Simulation summary

| crystal | symmetry | case | theory | remark | lattice thermal conductivity within one 100 nm grain (a) [W/(m K)] | lattice thermal conductivity within one 100 nm grain (b) [W/(m K)] | lattice thermal conductivity within one 100 nm grain (c) [W/(m K)] |
|---|---|---|---|---|---|---|---|
| BaLaSi4N7 | P63mc | at 600 K | r2SCAN | - | 1.8 | 1.8 | 1.8 |
| monoclinic HgMoO4 | C2/c, monoclinic | calculated at 600 K | r2SCAN | - | 2.0 | 0.82 | 1.6 |
| trigonal Ba3Nb2MoO9 | P-3m1, trigonal | calculated at 300 K | r²SCAN+U | metallic, and in good metals electrons carry most of the heat; the lattice part leaves out scattering by electrons, so may be too high | 5.5 | 5.5 | 5.6 |
| monoclinic SrB2O4 | P21/c, monoclinic | calculated at 300 K | r2SCAN | - | 3.8 | 5.6 | 7.4 |
| monoclinic Ca3Hf2ZrN6 | C2/m, monoclinic | calculated at 600 K | r2SCAN | - | 4.2 | 4.1 | 2.5 |
| monoclinic ordered ZnTe0.5S0.5 | Cm, monoclinic | calculated at 300 K | r2SCAN | - | 4.1 | 5.5 | 4.3 |
| SbOSe | C2 | at 300 K | r²SCAN+rVV10 | - | 1.4 | 2.6 | 0.98 |
| CuTa2O6 | P-1 | at 600 K | r2SCAN | - | 4.7 | 4.0 | 3.6 |
| dolomite-type SrSn(BO3)2 | - | calculated at 300 K | r2SCAN | - | 5.8 | 5.8 | 3.3 |
| triclinic SrVO3 | P-1, triclinic | calculated at 300 K | r²SCAN+U | - | 2.8 | 1.9 | 1.8 |
| rhombohedral YBiSe3 | R3m, rhombohedral | calculated at 300 K | r²SCAN+rVV10 | - | 2.7 | 2.7 | 0.45 |
| monoclinic Sr5CaSe6 | C2/m, monoclinic | calculated at 600 K | r²SCAN+rVV10 | - | 3.2 | 3.0 | 3.2 |
| monoclinic YVF7 | P21/c, monoclinic | calculated at 300 K | r²SCAN+U | - | 1.8 | 2.1 | 2.0 |
| Y3VO6 | R-3 | at 300 K | r²SCAN+U | - | 3.6 | 3.6 | 3.2 |
| tetragonal CuCrSbO6 | P42nm, tetragonal | calculated at 300 K | r²SCAN+U | - | 9.0 | 9.0 | 8.6 |
| monoclinic Ba2Co(BO3)2 | C2/m, monoclinic | calculated at 600 K | r²SCAN+U | - | 1.4 | 1.5 | 1.0 |